1. V2Pd [Fmmm]: BEEF-vdW electronic density of states near the Fermi level (within about 0.4 eV) 1.110 states/eV per atom